Simulation summary

r2SCAN meta-GGA gives Mg₂Co₃Ni (Cmcm) a volume of the conventional unit cell of 315.1 Å³ and a number of formula units Z of 4.
r2SCAN meta-GGA predicts that Ti₃MoN₅ (P2₁/m) has a volume of the conventional unit cell (Z = 8) of 734.4 Å³.
DFT (PBE) gives Li₂Sc₅Ag (P6̄m2) a volume of the conventional unit cell (8 atoms) of 180.8 Å³.
mBEEF predicts that Y₂ZrO₃ (P3̄m1) has a volume of the conventional unit cell of 79.28 Å³ and a number of formula units Z of 1.
DFT (PBE) gives La₃Zr₂SbSe₂ (P4/mmm) a volume of the conventional unit cell (16 atoms) of 439.5 Å³ and a volume per atom of 27.47 Å³.
DFT (PBEsol) predicts that LuCd₄O(BO₃)₃ (Cm) has a volume of the conventional unit cell (Z = 2) of 419.0 Å³.
DFT (PBE) gives Cs₅RbPdTe₂ (I4̄m2) a volume of the conventional unit cell of 1019 Å³ and a number of formula units Z of 2.
CHGNet 0.3.0 (machine-learned potential) predicts that sphalerite-type CdTe has a volume of the conventional unit cell of 292.1 Å³, a number of formula units Z of 4 and a volume per atom of 36.51 Å³.
r2SCAN+SOC predicts that Pd₄Au (C2/m) has a volume of the conventional unit cell (Z = 2) of 154.2 Å³.
r2SCAN+rVV10 gives In₄Ge₄O₁₃F (Imm2) a volume of the conventional unit cell of 472.6 Å³, a number of formula units Z of 2 and a volume per atom of 10.74 Å³.
rigid-ion Morse (force field) predicts that ZrO₂ (Pnma) has a volume of the conventional unit cell (12 atoms) of 264.6 Å³.
r2SCANh gives ZnBeGe2N4 (Pmm2) a volume of the conventional unit cell (8 atoms) of 80.96 Å³.
DFT (PBE) predicts that Mg₃ZnO₄ (Pm3̄m) has a volume of the conventional unit cell of 78.04 Å³ and a number of formula units Z of 1.
DFT (PBEsol) predicts that LiAg₂Al (Fm3̄m) has a volume of the conventional unit cell (16 atoms) of 242.7 Å³ and a volume per atom of 15.17 Å³.
r2SCAN+rVV10 gives K₅HCl₄ (Immm) a volume of the conventional unit cell of 581.6 Å³ and a number of formula units Z of 2.
r2SCAN meta-GGA gives Ti₃CN₂ (Immm) a volume of the conventional unit cell of 116.2 Å³ and a number of formula units Z of 2.
DFT (PBE) gives HfTi₂Ni₃Sn₃ (Imm2) a volume of the conventional unit cell of 325.5 Å³, a number of atoms in the cell of 18 and a volume per atom of 18.08 Å³.
r2SCAN meta-GGA predicts that Ca₈Rh₃Au₂ (Cmmm) has a volume of the conventional unit cell (Z = 2) of 686.4 Å³.
r2SCAN+rVV10 gives Tl₃Sc₂UTe₆ (C2/m) a volume of the conventional unit cell of 784.3 Å³ and a number of atoms in the cell of 24.
PET-OMat-S (machine-learned potential) predicts that RbBiTe₂ (P6₃/mmc) has a volume of the conventional unit cell (8 atoms) of 319.8 Å³ and a volume per atom of 39.97 Å³.
PET-MAD-S 1.6 (machine-learned potential) gives K₂LiAs (P6₃/mmc) a volume of the conventional unit cell (8 atoms) of 237.8 Å³ and a volume per atom of 29.73 Å³.
r2SCAN+rVV10 gives MgAl2S4 (Fd-3m) a volume of the conventional unit cell of 1046 Å³ and a number of atoms in the cell of 56.
r2SCAN+rVV10 gives Y₃CuAs₂O₂ (Pnma) a volume of the conventional unit cell of 581.4 Å³ and a number of formula units Z of 4.
r2SCAN+rVV10 predicts that Mg₂₇Te₁₆Se₇S₄ (F4̄3m) has a volume of the conventional unit cell of 6402 Å³ and a number of formula units Z of 4.
r2SCAN meta-GGA gives Ag₄InSnSb₂ (P4̄m2) a volume of the conventional unit cell (Z = 1) of 175.7 Å³ and a volume per atom of 21.96 Å³.
GFN1-xTB (tight binding) gives Ga3InO6 (P1) a volume of the conventional unit cell (10 atoms) of 125.5 Å³.
r2SCAN+rVV10 gives ZnInAlSe2S2 (C2) a volume of the conventional unit cell of 334.2 Å³ and a number of formula units Z of 2.
DFT (PBEsol) gives ZnCd₃Te₄ (P4̄3m) a volume of the conventional unit cell of 260.0 Å³ and a number of formula units Z of 1.
PET-OMAD-S (machine-learned potential) gives SnSi₂O₆ (C222) a volume of the conventional unit cell of 291.8 Å³ and a number of formula units Z of 2.
SevenNet-0 (machine-learned potential) gives CdZnW₂O₈ (P2) a volume of the conventional unit cell (12 atoms) of 149.2 Å³.
DFT (PBEsol) gives In2GaAlSb4 (P-42m) a volume of the conventional unit cell of 253.3 Å³ and a number of atoms in the cell of 8.
HSEsol gives K₄NaAl₅Te₁₀ (I4/m) a volume of the conventional unit cell of 2446 Å³, a number of atoms in the cell of 80 and a volume per atom of 30.57 Å³.